Computed values

compound; space group; theory; result
orthorhombic TaW₇H; Pmm2, No. 25; r2SCAN meta-GGA; volume of the conventional unit cell (9 atoms) 131.7 Å³
rhombohedral NiPt; R-3m, No. 166; DFT (PBEsol); volume of the conventional unit cell (hexagonal axes, 6 atoms) 78.20 Å³
tetragonal ordered Cs₀.₅Rb₀.₅PdF₃; P4/mmm, No. 123; r2SCAN+rVV10; "volume of the conventional unit cell 159.9 Å³; number of atoms in the cell 10"
hexagonal LuSeH; P-6m2, No. 187; SCAN+rVV10; "volume of the conventional unit cell 45.52 Å³; number of formula units Z 1"
monoclinic C₆H₁₆ClIN₂Zn; C2/c, No. 15; rVV10; volume of the conventional unit cell (216 atoms) 2268 Å³
trigonal Ge₂Sb₂TeSe₄; P-3m1, No. 164; HSE06+D3; "volume of the conventional unit cell 219.5 Å³; number of atoms in the cell 9"
HfTi3O8; Immm; PBE0; "volume of the conventional unit cell 260.5 Å³; number of formula units Z 2"
MoCoNiSi6; Imm2; DFT (PBEsol); "volume of the conventional unit cell 245.8 Å³; number of atoms in the cell 18"
monoclinic Mg₂SiGeN₄; Pc, No. 7; MACE-MPA-0 (machine-learned potential); "volume of the conventional unit cell 184.2 Å³; number of formula units Z 2"
trigonal ordered ZrSe₀.₅S₀.₅; P-3m1, No. 164; DFT (PBEsol); volume of the conventional unit cell (16 atoms) 290.5 Å³
tetragonal Ni₂AgSb; P4/mmm, No. 123; r2SCAN meta-GGA; "volume of the conventional unit cell 58.41 Å³; number of atoms in the cell 4; volume per atom 14.60 Å³"
trigonal Rb₂LiFeH₆; P-3m1, No. 164; r2SCAN meta-GGA; "volume of the conventional unit cell (Z = 1) 143.2 Å³; volume per atom 14.32 Å³"